r²SCAN run on Mg-Zr compound MgZr (P-3m1, no. 164) finished: total magnetic moment per formula unit = 0.00 μB
GGA-PBEsol run on Fe2Sr3O5Br2 (I4/mmm, no. 139) (remark: other calculations of this phase find no net moment) finished: total magnetic moment per formula unit = 7.87 μB
rVV10+SOC run on NbV2S6 (R-3) (remark: another spin order may be lower) finished: total magnetic moment per formula unit = 1.75 μB
r2SCAN+SOC run on Mg-Ti-Pt compound MgTiPt2 (P4/mmm, no. 123) (remark: other calculations of this phase find no net moment) finished: total magnetic moment per formula unit = 0.59 μB
r2SCAN+U run on Co2O5P (Imma, no. 74) finished: total magnetic moment per formula unit = 1.00 μB
r2SCAN+U run on strontium cobalt tungstate (P-1, no. 2) finished: total magnetic moment per formula unit = 0.00 μB
r2SCAN+U run on NiZrF6 (Fm-3m) finished: total magnetic moment per formula unit = 0.00 μB
r2SCAN+rVV10 run on Nb2Sr3CS4 (P2/c, no. 13) finished: total magnetic moment per formula unit = 0.00 μB